Simulation summary

double perovskite Ca$_{2}$CrOsO$_{6}$ was studied in r2SCANh, where its band gap calculated with the r2SCANh hybrid functional equals 1.82 eV and its offset of the lowest direct bandgap above the fundamental bandgap with the r2SCANh hybrid functional equals 0.48 eV.